Computed values

With r2SCAN+rVV10, we obtain for defect chalcopyrite HgGa2Se4 a conventional cell volume of 357.0 Å³ and a number of atoms in the cell of 14. With PW91, we obtain for AgAlTe2 in I-42d a conventional cell volume of 508.6 Å³ and a number of atoms in the cell of 16. With MS-B86bl, we obtain for tetragonal YZr2N3 in I4/mmm a conventional cell volume of 154.3 Å³ and a number of formula units Z of 2. With GFN1-xTB (tight binding), we obtain for In3Al4P3As4 in R3m a conventional cell volume (hexagonal axes, Z = 3) of 987.2 Å³. Calculations on rhombohedral Sc2Rh4ZnSn in R-3m with r²SCAN yield a conventional cell volume (hexagonal axes) of 372.9 Å³ and a number of formula units Z of 3. With Stillinger-Weber (force field), we obtain for orthorhombic Cd4SeTeS2 in Amm2 a conventional cell volume of 442.6 Å³ and a number of formula units Z of 2. Calculations on cubic Mg2WFe in F-43m with r²SCAN yield a conventional cell volume of 247.2 Å³, a number of formula units Z of 4 and a volume per atom of 15.45 Å³. Calculations on antifluorite Li2S with GGA-PBEsol yield a conventional cell volume (Z = 4) of 180.7 Å³. Calculations on cubic Mg3ZnSe4 in P-43m with PET-MAD-S 1.6 (machine-learned potential) yield a conventional cell volume of 203.3 Å³ and a number of formula units Z of 1. With vdW-DF3-opt1, we obtain for orthorhombic ZnHg3Se2Te2 in Cmm2 a conventional cell volume of 486.1 Å³ and a number of formula units Z of 2. With r2SCAN+SOC, we obtain for orthorhombic Fr3RbAg4 in Pmmm a conventional cell volume of 346.7 Å³, a number of formula units Z of 1 and a volume per atom of 43.33 Å³. Calculations on orthorhombic SrCu10In in Pmmm with r²SCAN yield a conventional cell volume of 176.5 Å³ and a number of formula units Z of 1. Calculations on Mg2CdO3 in P-6m2 with GGA-PBEsol yield a conventional cell volume of 154.0 Å³ and a number of atoms in the cell of 12. Calculations on orthorhombic Bi2SiO5 in Cmc21 with optB88-vdW yield a conventional cell volume (32 atoms) of 462.3 Å³. Calculations on alpha-Ti with GFN1-xTB (tight binding) yield a conventional cell volume (2 atoms) of 36.45 Å³. Calculations on orthorhombic Cd3BeO4 in Pmn21 with r²SCAN yield a conventional cell volume (Z = 2) of 210.7 Å³. With GGA-PBEsol, we obtain for LiO in P-62m a conventional cell volume (12 atoms) of 96.64 Å³ and a volume per atom of 8.053 Å³. Calculations on ZrTiPd2Si2 in R3m with HSE yield a conventional cell volume (hexagonal axes, 18 atoms) of 314.7 Å³ and a volume per atom of 17.49 Å³. With r²SCAN, we obtain for tetragonal RuPt2 in I4/mmm a conventional cell volume of 90.05 Å³ and a number of formula units Z of 2. Calculations on orthorhombic Pd2Pb in Pnma with PET-MAD-S 1.6 (machine-learned potential) yield a conventional cell volume (Z = 4) of 217.0 Å³. Calculations on orthorhombic CaHSeI in Ima2 with r²SCAN yield a conventional cell volume (16 atoms) of 482.7 Å³. Calculations on tetragonal UNiSb2 in P4/nmm with DFT-LDA (remark: not the ground state) yield a conventional cell volume of 160.8 Å³ and a number of formula units Z of 2. Calculations on monoclinic LiAg2ScF6 in P21/c with r²SCAN yield a conventional cell volume of 247.8 Å³, a number of formula units Z of 2 and a volume per atom of 12.39 Å³. With MACE-MPA-0 (machine-learned potential), we obtain for rhombohedral Mn2NiCdSb2 in R3m a conventional cell volume (hexagonal axes, Z = 3) of 389.7 Å³ and a volume per atom of 21.65 Å³. With r²SCAN, we obtain for rhombohedral MgCd2Zn2Te5 in R3m a conventional cell volume (hexagonal axes) of 967.6 Å³ and a number of formula units Z of 3. With GGA-PBEsol, we obtain for orthorhombic Ag3NbSe4 in Ima2 a conventional cell volume (32 atoms) of 809.6 Å³. With GGA-PBEsol, we obtain for monoclinic Sb4N3F3 in C2/m a conventional cell volume of 306.7 Å³, a number of formula units Z of 2 and a volume per atom of 15.34 Å³. Calculations on orthorhombic Sr2IrPtN2 in Pmmm with DFT-LDA yield a conventional cell volume (Z = 1) of 107.2 Å³. Calculations on tetragonal LaMnSnF in P4/nmm with r2SCAN+rVV10 yield a conventional cell volume of 166.5 Å³ and a number of atoms in the cell of 8. With r²SCAN, we obtain for orthorhombic RaGa4O7 in Pnma a conventional cell volume of 691.7 Å³ and a number of atoms in the cell of 48. Calculations on Nb2Ru3In in P4/mmm with HISS+SOC yield a conventional cell volume (Z = 1) of 93.88 Å³. With PET-OMat-S+D3(BJ) (machine-learned potential), we obtain for monoclinic MgCdZnTe2Se in C2 a conventional cell volume of 712.0 Å³, a number of formula units Z of 4 and a volume per atom of 29.67 Å³.